First-principles data

1. R-3c Zr3O(0001) on R-3m Ba3V2O8(0001): r2SCAN+rVV10 with HSE06 band edges (remark: this method failed a lab check: a barrier's change between two metals on one substrate) n-type Schottky barrier height 0.44 eV, p-type Schottky barrier height 4.91 eV
2. SiGe(100)/AuCu interface: r2SCAN with HSE06 band edges (remark: this method failed its lab check) n-type Schottky barrier height 0.81 eV, p-type Schottky barrier height 0.23 eV
3. 4H-SiC(0001)/ScIr interface: r2SCAN with HSE06 band edges (remark: this method failed its lab check) n-type Schottky barrier height 1.42 eV, p-type Schottky barrier height 1.72 eV
4. TiAl(101) coating on rhombohedral perovskite-structured LaAlO3(11−20): r2SCAN+rVV10 with HSE06 band edges n-type Schottky barrier height 1.02 eV
5. Si(100)/Zr5Si3 interface, with Ba segregated at the interface: r2SCAN with HSE06 band edges (remark: this method failed its lab check) n-type Schottky barrier height 0.21 eV, p-type Schottky barrier height 0.90 eV